Calculated properties

compound & space group & case & method & calculated energy gap [eV] & experimental value \\
\hline
CdGaSbSe & R3m & - & GW (G₀W₀@r2SCAN) & 1.05 & - \\
rhombohedral Ra3Ac(BO3)3 & R-3, No. 148 & - & HSE06 & 5.43 & - \\
tetragonal Na2Fe2OSe2 & I4/mmm, No. 139 & - & HSE06 & 2.61 & - \\
cubic cuprous oxide & Fd-3m, No. 227 & - & HSE06 & 2.65 & Cu2O (cubic): band gap 2.17 eV (0 K, direct) \\
monoclinic CsAlSe2 & C2/c, No. 15 & - & DD-r2SCANH with spin-orbit coupling & 4.90 & - \\
K2Mg(CO3)2 & R-3m & - & BLYP & 4.12 & - \\
rhombohedral WTeO6 & R-3, No. 148 & - & DD-RSH-CAM with spin-orbit coupling & 4.25 & - \\
Al2PAs & Pmn21 & +2.4% uniaxial strain along [010], other dimensions held & HSE06 & 2.18 & - \\
triclinic C10H11Br2CuNO5S & P-1, No. 2 & - & HSE06 & 2.92 & - \\
CuIn3Sb2Te2 & Cmm2 & - & HSE06 & 0.58 & - \\
K2MnZr2Te6 & C2/m & - & HSE06 & 0.93 & - \\
half-Heusler TiPdSn & - & - & HSE06 & 0.73 & - \\
AcTiTaO6 & C2 & - & r2SCAN & 3.94 & - \\
monoclinic YCoHfN3 & C2/m, No. 12 & - & r2SCANh & 0.62 & - \\
trigonal PdCuNiSn2 & P3m1, No. 156 & - & optB86b-vdW & 0.00 & - \\
monoclinic Sr4Rh2Zn3 & C2/m, No. 12 & - & r2SCAN & 0.00 & - \\
w-boron nitride & - & - & vdW-DF-cx & 5.09 & BN (hexagonal, P63/mmc): band gap 5.95 eV (single crystal, direct) \\
tetragonal ScWO4Cl & P4/nmm, No. 129 & - & GW (G₀W₀@r2SCAN) & 6.30 & - \\
orthorhombic RuNO2F6 & Cmmm, No. 65 & at 4.5 GPa & HSE06+D3(BJ) & 3.52 & - \\
chalcopyrite silver indium selenide & I-42d, No. 122 & uniaxial [110] strain of -1.5% & HSE03 & 0.81 & unstrained AgInSe2 (chalcopyrite, I-42d): band gap 1.2 eV (direct) \\
Ni7Ir & P4/mmm & - & PBEsol & 0.00 & - \\
orthorhombic SrI2·H2O & Pnma, No. 62 & - & HSE06 & 4.77 & - \\
orthorhombic RbLiBr2 & Immm, No. 71 & uniaxial [100] strain of -0.75% & r2SCAN+SOC & 4.83 & - \\
tetragonal MgRhN & P42/mmc, No. 131 & - & HISS & 0.00 & - \\